We ran r2SCAN+U on Fe$_{4}$O$_{5}$ in Cmcm, no. 63 and found that its modulus of elasticity in shear (isotropic) is 65.4 GPa, its polycrystalline Young's modulus E is 176 GPa, its Poisson's ratio (polycrystalline average) is 0.344, its single-crystal elastic constant C11 is 364 GPa, its single-crystal elastic constant C12 is 140 GPa and its single-crystal elastic constant C13 is 126 GPa.